| crystal | symmetry | functional | result |
|---|---|---|---|
| AlGaInSb₃ | No. 156 | PET-OMat-S (machine-learned potential) | unit cell volume (6 atoms) 193.5 Å³; volume per atom 32.25 Å³ |
| zinc fluosilicate | No. 148 | r²SCAN+rVV10 | cell volume V (hexagonal axes) 255.4 Å³; number of atoms in the cell 24 |